{"compound": "AgCuSb2Te2S2", "space_group": "#36", "method": "vdW-DF3-opt2", "total spin moment per formula unit [μB]": 0.00}
{"compound": "LaCo2NiB2", "space_group": "#65", "method": "DFT (PBEsol)", "magnetic moment [μB per formula unit]": 0.00}
{"compound": "VSnS3Se", "space_group": "#156", "method": "PBE+rVV10L", "remark": "another spin order may be lower", "total magnetic moment [μB/formula unit]": 1.03}
{"compound": "Tc7C", "space_group": "P21", "method": "DFT (r2SCAN)", "total spin moment [μB per formula unit]": 0.00}
{"compound": "Pd5InAs", "space_group": "#123", "method": "DFT (r2SCAN)", "total spin moment [μB/formula unit]": 0.00}
{"compound": "ZnSe2O5 (zinc diselenite)", "space_group": "#60", "method": "DFT (r2SCAN)", "magnetic moment per formula unit [μB]": 0.00}
{"compound": "BiPtTiO6", "space_group": "#19", "method": "HSE06+D3", "magnetic moment [μB/formula unit]": 0.00}
{"compound": "BaS3O9", "space_group": "#5", "method": "hybrid DFT (HSE06)", "total magnetic moment [μB per formula unit]": 0.00}
{"compound": "LiVC2O6", "space_group": "#148", "method": "DFT (r2SCAN)", "remark": "another spin order may be lower", "total magnetic moment [μB per formula unit]": 2.0}
{"compound": "HfTaTiO6", "space_group": "#44", "method": "SCAN", "remark": "another spin order may be lower", "total spin moment per formula unit [μB]": 1.00}
{"compound": "MgTi2Cu2P4", "space_group": "P-3m1", "method": "DFT (r2SCAN)", "total magnetic moment per formula unit [μB]": 0.00}
{"compound": "Lu2FeO4", "space_group": "I4/mmm", "method": "PBEsol+SOC", "remark": "another spin order may be lower", "total magnetic moment [μB per formula unit]": 2.47}
{"compound": "TlAg5Se3", "space_group": "#63", "method": "DFT (PBE)", "magnetic moment per formula unit [μB]": 0.00}
{"compound": "LaRu2Al2B", "space_group": "P4/mmm", "method": "r2SCAN+rVV10", "magnetic moment [μB per formula unit]": 0.00}
{"compound": "NbCo3", "space_group": "#59", "method": "DFT (r2SCAN)", "remark": "another spin order may be lower", "magnetic moment [μB per formula unit]": 2.33}
{"compound": "Ti2Co3CuAl2", "space_group": "#224", "method": "DFT (r2SCAN)", "remark": "the magnetic order is undecided", "magnetic moment [μB/formula unit]": 0.00}
{"compound": "SCl2 (sulfur(II) chloride)", "space_group": "#4", "method": "r2SCAN+D4", "magnetic moment [μB per formula unit]": 0.00}
{"compound": "Zr2Be2In", "space_group": "#127", "method": "DFT (r2SCAN)", "magnetic moment [μB/formula unit]": 0.00}
{"compound": "PdAu2F8", "space_group": "#14", "method": "DFT (r2SCAN)", "M_tot per f.u. [μB]": 0.00}
{"compound": "KMnCl4", "space_group": "#148", "method": "DFT (PBE)", "total magnetic moment [μB/formula unit]": 4.00}
{"compound": "Ti9ZnGa2", "space_group": "#123", "method": "DFT (r2SCAN)", "net moment per formula unit [μB]": 0.00}
{"compound": "CoN2O2F4", "space_group": "#2", "method": "r2SCAN+U+rVV10", "magnetic moment [μB per formula unit]": 3.00}
{"compound": "Mg4ScHf3N8", "space_group": "#115", "method": "DFT (r2SCAN)", "net magnetic moment [μB per formula unit]": 0.00}
{"compound": "NaBeAlN2", "space_group": "#10", "method": "DFT (r2SCAN)", "magnetic moment [μB per formula unit]": 0.00}